Computed values

CaCu2Zn4 (space group I4/mmm, No. 139) by r2SCAN → elastic stiffness constant C11 143 GPa, elastic stiffness constant C12 75.2 GPa, elastic stiffness constant C13 42.2 GPa, elastic stiffness constant C33 190 GPa, elastic stiffness constant C44 38.1 GPa, elastic stiffness constant C66 42.3 GPa
CaMg3In2 (space group C2/m, No. 12) by r2SCAN → elastic stiffness constant C11 70.1 GPa, elastic stiffness constant C12 28.8 GPa, elastic stiffness constant C13 21.8 GPa, elastic stiffness constant C22 75.0 GPa, elastic stiffness constant C23 24.5 GPa, elastic stiffness constant C33 62.3 GPa
Sr2Sc2O5 (space group C2/m, No. 12) by r2SCAN → elastic stiffness constant C46 3.5 GPa
Ta2RhS6 (space group C2/m) by r2SCAN+rVV10 → elastic stiffness constant C46 -1.1 GPa